Simulation summary

Task: estimate the DFT-r2SCAN result for CaAuGa in Imm2.
Answer: real part of the dielectric function at 633 nm -2.7 and imaginary part of the dielectric constant at a wavelength of 633 nm 19

Task: estimate the r2SCAN and r2SCAN+rVV10 result for ZnGa2Te3Se in P1 (remark: signs depend on the cell's orientation).
Answer: r41^ion 0.21 pm/V, r63^ion 0.12 pm/V, r52^ion 0.18 pm/V, r23^ion 0.32 pm/V, r42^ion -0.06 pm/V and r51^ion -0.54 pm/V

Task: estimate the DFT (LDA) result for ordered Nb2Mn3Si0.5Ge0.5 in P-3m1, No. 164.
Answer: D(E) averaged from about 0.4 eV below to about 0.4 eV above EF 1.175 states/eV per atom, spin polarization near EF 39.97 % and maximum site-projected spin moment 0.971 μB

Task: estimate the the RPA on the bulk modulus (on r2SCAN's orbitals) result for AlSc3N in Pm-3m, No. 221.
Answer: bulk modulus in the random-phase approximation 115 GPa

Q: What does r2SCAN+rVV10 give for AuSr2Ba in Cmcm, No. 63?
A: The cohesive energy (E_coh) is 2.87 eV atom⁻¹, the theoretical density is 4.96 g/cc and the formation enthalpy with spin-orbit coupling is -0.398 eV atom⁻¹.

Task: estimate the r2SCAN+U result for V5Fe3O16 in P2, No. 3.
Answer: d ln μ/d ln V of the magnetic moment μ 0.21 and bulk modulus of elasticity 208 GPa

Task: estimate the r2SCAN+rVV10 result for CaSr2Se3 in P-3m1, No. 164.
Answer: ⟨V_Bader⟩(Sr) 19.2 Å^3, ⟨V_Bader⟩(Ca) 14.2 Å^3 and ⟨V_Bader⟩(Se) 40.1 Å^3

Task: estimate the r2SCAN + SOC result for negative charge carriers (e⁻) in CdAg2GeTe3Se in Cm, No. 8 (remark: The undoped crystal's own electrons and holes change the coefficient by 10 μV/K or more up to 10¹⁹ per cm³ at 600 K and up to 10¹⁹ at 900 K, and the second set's often at heavier doping and lower temperature too. Those values hang on the gap, and on giving electrons and holes the same relaxation time. r2SCAN usually makes a gap too narrow. HSE06 gives these bands a gap of 0.50 eV).
Answer: thermopower at 600 K for a doping level of 1e+18 cm⁻³ -145 μV K⁻¹, thermopower at 600 K for a doping level of 1e+19 cm⁻³ -190 μV K⁻¹ and thermopower at 600 K for a doping level of 1e+20 cm⁻³ -111 μV K⁻¹

Q: What does DFT-r2SCAN give for NbVTc2 in Fm-3m?
A: The net spin moment is 0.00 μB per atom.

Q: What does DFT-r2SCAN give for Al4Ni3Fe in P4/mmm, No. 123?
A: The enthalpy of formation is -0.56 eV atom⁻¹.

Task: estimate the DFT-HSE06 result for HfRb2Si3O9 in P63/m, No. 176.
Answer: BTE-calculated a-axis lattice thermal conductivity κL at T = 300 K at the HSE06 level 1.51 W m⁻¹ K⁻¹, lattice thermal conductivity along the b axis at 300 K from the Boltzmann transport equation with HSE06 1.51 W m⁻¹ K⁻¹, component of the lattice thermal conductivity tensor along c at 300 K (DFT-HSE06, BTE) 1.89 W m⁻¹ K⁻¹, phonon mean-free-path at a normalised accumulated thermal conductivity of 0.5 at 300 K (Peierls–Boltzmann equation, HSE06) 19.1 nm, average lattice thermal conductivity without isotope scattering at 300 K from the Boltzmann transport equation using HSE06 1.65 W m⁻¹ K⁻¹ and 4ph share of the total scattering rate of heat-carrying phonons at 300 K (HSE06 phonon BTE) 20.1 %

Q: What does DFT-PBEsol give for RhTaP in Pnma, No. 62?
A: The theoretical density is 12.56 g/cc, the E_hull (compound itself excluded from the hull) is -11 meV per atom and the N(EF) is 0.63 per eV per atom.

Task: estimate the DFT-PBEsol result for ordered Mg0.4Cd0.6S0.6Te0.4 in R3m, No. 160 (remark: without LO-TO splitting).
Answer: maximum zone-center phonon frequency (no LO-TO splitting) 362 cm^-1

Task: estimate the r2SCAN shifted to the HSE06 gap result for CaRbCs2F5 in Immm, No. 71.
Answer: na(589 nm) 1.49, refractive index n along [010] at λ = 589 nm 1.48 and nc(589 nm) 1.48

Task: estimate the DFT-r2SCAN result for ordered W0.4Mo0.6 in I4/mmm, No. 139.
Answer: imaginary part of the dielectric constant due to interband transitions at 3 eV 24 and imaginary part of the dielectric constant due to interband transitions at 5 eV 27

Task: estimate the r2SCAN with HSE06 band edges result for a N-for-O substitution in Sr2Sb2O2Se3 in C2/m, No. 12 (remark: By its imaginary polar vibration the perfect crystal would distort at 0 K, and these numbers are for the undistorted form).
Answer: acceptor ionization energy (0/-) 0.00 eV and (0/-) defect level below the bottom of the conduction band 1.16 eV